Crystal, Space group, Functional, Isochoric heat capacity (50 K) [J/(mol K)], Isochoric heat capacity (100 K) [J/(mol K)], Isochoric heat capacity (200 K) [J/(mol K)], Isochoric heat capacity (298 K) [J/(mol K)], Isochoric heat capacity (600 K) [J/(mol K)], Isochoric heat capacity (1000 K) [J/(mol K)]
rhombohedral O6 Sr3 W1, R-3, r2SCAN meta-GGA, 39, 96, 167, 202, 235, 244